Calculated properties

| Crystal | Space group | Functional | Result |
|---|---|---|---|
| BeTe (beryllium telluride) | P-3m1, no. 164 | r2SCAN+D3(BJ) | volume of the conventional unit cell (Z = 2) 93.76 Å³; volume per atom 23.44 Å³ |
| MgCN2 (magnesium cyanamide) | Pnnm, no. 58 | r2SCAN+rVV10 | volume of the conventional unit cell (8 atoms) 82.80 Å³ |
| Cs2AgAuS2 | C2/m, no. 12 | r2SCAN+rVV10 | volume of the conventional unit cell 384.2 Å³; number of atoms in the cell 12; volume per atom 32.02 Å³ |
| AlCu | P6/mmm, no. 191 | HSEsol | volume of the conventional unit cell (Z = 3) 88.72 Å³ |
| PbBaTi2O6 | P4/mmm, no. 123 | GGA-PBEsol | volume of the conventional unit cell (Z = 1) 122.8 Å³; volume per atom 12.28 Å³ |
| Ga3Pu(BO3)4 | C2 | r2SCAN+U | volume of the conventional unit cell 392.0 Å³; number of formula units Z 2; volume per atom 9.800 Å³ |
| Be2Zn3SSe4 | R3m, no. 160 | LDA | volume of the conventional unit cell (hexagonal axes) 570.8 Å³; number of formula units Z 3 |
| 4H-germanium | - | WC | volume of the conventional unit cell (8 atoms) 182.7 Å³; volume per atom 22.83 Å³ |
| Li5Ta6Se12 | Cm, no. 8 | r²SCAN | volume of the conventional unit cell (Z = 2) 901.6 Å³ |
| Ba6BiB3S12 | P21/c | r²SCAN | volume of the conventional unit cell 2292 Å³; number of atoms in the cell 88 |
| TlCa3InTe4 | P-3m1, no. 164 | r²SCAN | volume of the conventional unit cell 600.3 Å³; number of atoms in the cell 18 |
| anatase-type zirconia | I4_1/amd, no. 141 | HSE | volume of the conventional unit cell 171.1 Å³; number of atoms in the cell 12 |